Computed values

Nb₄Mn₃NaO₁₂ [Im3̄] by PBE+U -> atomic volume 11.9 Å3/atom